DFT results

Formula; Space group; Case; Functional; Result
Ge₄Se₉; Pca2₁; phosphorus incorporated on the selenium sublattice (P(Se)), Wyckoff site 4a, x = 0.18, y = 0.54, z = 0.81; r2SCAN+rVV10 with HSE06 band edges; "ε(+/0) − E_v 0.79 eV; E_c − ε(+/0) 1.49 eV; ε(0/−) − E_v 0.88 eV; E_c − ε(0/−) 1.39 eV"
Ca4Ni3Bi8; P-4m2; -; r2SCAN+rVV10; "average partial charge on calcium by Bader partitioning 1.37 e; average partial charge on nickel by Bader partitioning -0.40 e; average partial charge on bismuth by Bader partitioning -0.54 e"
Zn₆Co₆La; Immm; -; r2SCAN; "μ_0M_s 0.54 T; spin polarization at the Fermi level -8 %"
fergusonite LuNbO4; C2/c; (010) surface; r2SCAN; γ_surf 0.81 J m-2
Nd₄O₄Se₃; Amm2; at a temperature of 600 K; r2SCAN; "lattice component of thermal conductivity (κ_l) 2.6 W m⁻¹ K⁻¹; isotope-pure lattice thermal conductivity (LTC) 2.6 W m⁻¹ K⁻¹; lattice thermal conductivity including grain-boundary scattering (100 nm grains) 2.1 W m⁻¹ K⁻¹; lattice contribution to the thermal diffusivity 1.3 mm²/s; volumetric heat capacity at constant volume 1.99 MJ/(m³ K); anharmonic phonon line width in % of frequency (heat-capacity-weighted average) 3.1"
FrHS₂O₆F₂; C2/c; -; r2SCAN; m_e* 0.53 m_0
SnFe₂LaO₆; P1; at a temperature of 300 K; r2SCAN+U; "lattice component of thermal conductivity (κ_l) 4.4 W m⁻¹ K⁻¹; isotope-pure lattice thermal conductivity (LTC) 4.4 W m⁻¹ K⁻¹; lattice thermal conductivity including grain-boundary scattering (100 nm grains) 2.7 W m⁻¹ K⁻¹; lattice contribution to the thermal diffusivity 1.6 mm²/s; volumetric heat capacity at constant volume 2.68 MJ/(m³ K); anharmonic phonon line width in % of frequency (heat-capacity-weighted average) 2.6"
GaH₂Br₅; P1; -; r2SCAN+rVV10; "electron effective mass at 28° from the normal to the bc plane 0.80 m_0; electron effective mass at 13° from [11̄1] 0.90 m_0; electron effective mass at 13° from [110] 0.94 m_0"
GaLiSeS; I2₁2₁2₁; -; r2SCAN; "unit-cell parameter a 5.657 Å; unit cell dimension b 5.787 Å; cell parameter along the c axis 10.54 Å; density 3.612 g/cc; mean NN distance 2.360 Å; maximum first-shell bond length around sulfur 2.448 Å"
Ni₁₅CoFe₄; P4/mmm; P = 6 GPa; r2SCAN; volume change -2.680 %
Cu₃Pt₂Co; Pmmm; +1% (001) biaxial strain; r2SCAN; volume 13.0 Å³/atom
AuCuRbCl₆; P1; -; r2SCAN+U+rVV10; computed band-gap energy 1.43 eV